Pb2SnS2Se in #164, (11-20) slab, 8.4-Å-thick slab by HSE06 => surface energy 0.15 J/m2
K2HfF6 in #15, (021) slab by r2SCAN+rVV10 => surface energy 0.37 J/m2
PtAgO2 in #12, (110) slab, 8.8-Å-thick slab by HISS (remark: doubtful: it includes the strain energy of another functional's geometry) => surface energy 2.32 J/m2
Ti6Ga2N in #164, (02-21) slab by r²SCAN => surface energy 2.06 J/m2
NpOs2 in #227, (100) slab, outermost layer a half layer of Np, subsurface 2 Os by r²SCAN => surface energy 2.33 J/m2
PrSn2 in #65, (151) slab by r²SCAN => surface energy 0.62 J/m2
HfZr2Si2 in P4/mbm, (211) surface by r²SCAN => surface energy 2.04 J/m2
NaIrS2 in #164, (11-20) slab, 9.1-Å-thick slab by HSE06 (remark: doubtful: it includes the strain energy of another functional's geometry) => surface energy 1.25 J/m2
In2Al2P3As in P3m1, (11-20) surface, 6.1 Å film by CHGNet 0.3.0 (machine-learned potential) => surface energy 0.31 J/m2
Ta4Nb3 in #166, (0001) slab, outermost layer Nb, subsurface Ta, Ta, Nb and Ta by r²SCAN => surface energy 2.63 J/m2
AgCu3I4 in #31, (010) slab by r²SCAN => surface energy 0.12 J/m2
Cd2TaN3 in #36, (100) slab by r²SCAN => surface energy 0.97 J/m2
Sr2Pd2In in #15, (11-1) slab by r2SCAN+rVV10 => surface energy 0.92 J/m2
SnTe3 in #129, (100) slab, 6.6-Å-thick slab by PBEsol => surface energy 0.33 J/m2
DyPd2Si2 in #139, (001) slab, outermost layer a half layer of Dy, subsurface Si by r²SCAN => surface energy 1.87 J/m2
GaVO4 in #2, (01-1) slab by r²SCAN => surface energy 0.50 J/m2